* tetragonal Be2Y2GeO7 (P-42_1m), at 300 kelvin: r²SCAN median mean free path of heat-carrying phonons 55 nm, thermal-conductivity-weighted median phonon group velocity 4.0 km/s, median lifetime of the phonons responsible for heat conduction 12 ps
* monoclinic CuCaP4O12 (C2/c), at 300 kelvin: r²SCAN median mean free path of heat-carrying phonons 12 nm, thermal-conductivity-weighted median phonon group velocity 2.8 km/s
* orthorhombic AlGaZnO4 (Imma), at 600 kelvin: r²SCAN median mean free path of heat-carrying phonons 51 nm, thermal-conductivity-weighted median phonon group velocity 4.1 km/s, median lifetime of the phonons responsible for heat conduction 11 ps
* orthorhombic CuY2RbS4 (Cmcm), at 600 kelvin: r²SCAN median mean free path of heat-carrying phonons 18 nm, thermal-conductivity-weighted median phonon group velocity 2.5 km/s, median lifetime of the phonons responsible for heat conduction 6.3 ps
* monoclinic AsSBr (P2_1/c), at 300 kelvin: r2SCAN+rVV10 median mean free path of heat-carrying phonons 9.7 nm, thermal-conductivity-weighted median phonon group velocity 1.4 km/s, median lifetime of the phonons responsible for heat conduction 6.7 ps
* orthorhombic In2GeS4 (Pnma), at 300 kelvin: r²SCAN median mean free path of heat-carrying phonons 27 nm, thermal-conductivity-weighted median phonon group velocity 1.8 km/s, median lifetime of the phonons responsible for heat conduction 15 ps
* NaLi2PO4 (Pnma), at 300 K: r²SCAN median mean free path of heat-carrying phonons 21 nm, thermal-conductivity-weighted median phonon group velocity 3.9 km/s, median lifetime of the phonons responsible for heat conduction 5.9 ps
* orthorhombic CuSrO2 (Cmcm), at 600 kelvin: r²SCAN median mean free path of heat-carrying phonons 13 nm, thermal-conductivity-weighted median phonon group velocity 3.2 km/s, median lifetime of the phonons responsible for heat conduction 4.0 ps
* tetragonal IrSc2O6 (P4_2/mnm), at 600 kelvin: r²SCAN median mean free path of heat-carrying phonons 27 nm, thermal-conductivity-weighted median phonon group velocity 3.5 km/s, median lifetime of the phonons responsible for heat conduction 6.6 ps
* rhombohedral rhodium(III) fluoride (R-3c), at 300 kelvin: r²SCAN median mean free path of heat-carrying phonons 65 nm, thermal-conductivity-weighted median phonon group velocity 3.6 km/s, median lifetime of the phonons responsible for heat conduction 16 ps
* monoclinic AlCdAgTe3 (Cm), at 300 kelvin: r2SCAN+rVV10 median mean free path of heat-carrying phonons 55 nm, thermal-conductivity-weighted median phonon group velocity 1.6 km/s, median lifetime of the phonons responsible for heat conduction 32 ps
* reidite (ZrSiO4) (I41/a), at 300 K: r²SCAN median mean free path of heat-carrying phonons 53 nm, thermal-conductivity-weighted median phonon group velocity 4.4 km/s, median lifetime of the phonons responsible for heat conduction 10 ps
* tetragonal Zr3Si (P4_2/n), at 600 kelvin: r²SCAN median mean free path of heat-carrying phonons 27 nm, thermal-conductivity-weighted median phonon group velocity 2.9 km/s, median lifetime of the phonons responsible for heat conduction 9.4 ps
* defect chalcopyrite zinc indium selenide, at 300 kelvin: r2SCAN+rVV10 median mean free path of heat-carrying phonons 69 nm, thermal-conductivity-weighted median phonon group velocity 1.7 km/s, median lifetime of the phonons responsible for heat conduction 36 ps
* SrGe2P2 (R-3m), at 300 K: r2SCAN+rVV10 median mean free path of heat-carrying phonons 27 nm, thermal-conductivity-weighted median phonon group velocity 2.3 km/s, median lifetime of the phonons responsible for heat conduction 11 ps
* A15 Nb3Pt (Pm-3n), at 300 K: r²SCAN median mean free path of heat-carrying phonons 30 nm, thermal-conductivity-weighted median phonon group velocity 2.5 km/s, median lifetime of the phonons responsible for heat conduction 14 ps
* tetragonal Mn2SrAs2 (I4/mmm), at 300 kelvin: r²SCAN median mean free path of heat-carrying phonons 11 nm, thermal-conductivity-weighted median phonon group velocity 2.0 km/s, median lifetime of the phonons responsible for heat conduction 5.5 ps
* orthorhombic InAsSe (Pnma), at 600 kelvin: r2SCAN+rVV10 median mean free path of heat-carrying phonons 22 nm, thermal-conductivity-weighted median phonon group velocity 1.7 km/s, median lifetime of the phonons responsible for heat conduction 13 ps
* MgPt3O6 (Cmmm), at 600 K: r²SCAN median mean free path of heat-carrying phonons 43 nm, thermal-conductivity-weighted median phonon group velocity 3.0 km/s, median lifetime of the phonons responsible for heat conduction 13 ps
* rhombohedral VTiF6 (R-3), at 300 kelvin: r2SCAN+U median mean free path of heat-carrying phonons 8.9 nm, thermal-conductivity-weighted median phonon group velocity 2.9 km/s, median lifetime of the phonons responsible for heat conduction 3.3 ps
* MgCd4Se5 (I-4), at 300 K: r2SCAN+rVV10 median mean free path of heat-carrying phonons 190 nm, thermal-conductivity-weighted median phonon group velocity 2.0 km/s, median lifetime of the phonons responsible for heat conduction 79 ps
* orthorhombic chromium(III) oxide chloride (Pmmn), at 300 kelvin: r2SCAN+U+rVV10 median mean free path of heat-carrying phonons 65 nm, thermal-conductivity-weighted median phonon group velocity 3.9 km/s, median lifetime of the phonons responsible for heat conduction 15 ps
* orthorhombic ordered Ba0.5Ca0.5O (Pnma), at 300 kelvin: r²SCAN median mean free path of heat-carrying phonons 23 nm, thermal-conductivity-weighted median phonon group velocity 2.5 km/s, median lifetime of the phonons responsible for heat conduction 8.2 ps
* monoclinic Mn2Na3SbO6 (C2/m), at 600 kelvin: r2SCAN+U median mean free path of heat-carrying phonons 14 nm, thermal-conductivity-weighted median phonon group velocity 3.5 km/s, median lifetime of the phonons responsible for heat conduction 3.7 ps